First-principles data

At the r2SCAN meta-GGA level, bcc Fe (Im-3m) shows an orbital-resolved DOS at E_F for Fe 3d (eV⁻¹ per Fe atom) of 0.65.
According to r2SCAN meta-GGA, Ti3AuN (Cmcm) has an orbital-resolved DOS at E_F for Ti 3d (eV⁻¹ per Ti atom) of 0.98, an orbital-resolved DOS at E_F for Au 5d (eV⁻¹ per Au atom) of 0.17 and an orbital-resolved DOS at E_F for N 2p (eV⁻¹ per N atom) of 0.041.
At the r2SCAN meta-GGA level, Ca1 La1 Pd2 (Fm-3m) shows an orbital-resolved DOS at E_F for Ca 3d (eV⁻¹ per Ca atom) of 0.26, an orbital-resolved DOS at E_F for La 5d (eV⁻¹ per La atom) of 1.05, an orbital-resolved DOS at E_F for La 4f (eV⁻¹ per La atom) of 0.060 and an orbital-resolved DOS at E_F for Pd 4d (eV⁻¹ per Pd atom) of 0.14.
At the r²SCAN+rVV10 level, Sc6BiSb5 (C2/m) shows an orbital-resolved DOS at E_F for Sc 3d (eV⁻¹ per Sc atom) of 0.20, an orbital-resolved DOS at E_F for Bi 6s (eV⁻¹ per Bi atom) of 0.00, an orbital-resolved DOS at E_F for Bi 6p (eV⁻¹ per Bi atom) of 0.094, an orbital-resolved DOS at E_F for Sb 5s (eV⁻¹ per Sb atom) of 0.001 and an orbital-resolved DOS at E_F for Sb 5p (eV⁻¹ per Sb atom) of 0.077.